Computed values

Calculations on Mg2Rh (space group C2/c) with PET-OMAD-S (machine-learned potential) yield a unit cell volume (12 atoms) of 194.7 Å³ and a volume per atom of 16.23 Å³. With r²SCAN, we obtain for Y2B4O8(C2O4) (space group P-1) a unit cell volume (20 atoms) of 242.8 Å³. With PET-OMAD-S (machine-learned potential), we obtain for La2Cu3AlSn4 (space group P-4m2) a unit cell volume of 214.1 Å³ and a number of formula units Z of 1. Calculations on Al31HfO48 (space group R3) with r²SCAN yield a unit cell volume (hexagonal axes) of 2074 Å³ and a number of formula units Z of 3. With r²SCAN, we obtain for NaLuTiO4 (space group Pnma) a unit cell volume of 383.0 Å³, a number of atoms in the cell of 28 and a volume per atom of 13.68 Å³. Calculations on Cd3Zn2S3Se2 (space group R3m) with PET-OMAD-S (machine-learned potential) yield a unit cell volume (hexagonal axes) of 713.0 Å³, a number of formula units Z of 3 and a volume per atom of 23.77 Å³. With PET-OMAD-S (machine-learned potential), we obtain for MgAgAs (space group P4/nmm) a unit cell volume (Z = 2) of 111.7 Å³ and a volume per atom of 18.61 Å³. Calculations on KCuAu2S2 (space group P2/c) with r²SCAN yield a unit cell volume (Z = 2) of 305.0 Å³ and a volume per atom of 25.42 Å³. Calculations on PbCl2 (space group P4_2/mnm) with WC yield a unit cell volume of 196.3 Å³ and a number of formula units Z of 2. Calculations on YPt2Pb (space group P6_3/mmc) with GGA-PBEsol yield a unit cell volume of 164.0 Å³ and a number of formula units Z of 2. Calculations on TiTa2AlCo8 (space group P3m1) with GGA-PBEsol yield a unit cell volume (12 atoms) of 143.5 Å³. Calculations on KNaLi2Be4P4 (space group C2/m) with vdW-DF2 yield a unit cell volume (24 atoms) of 413.4 Å³.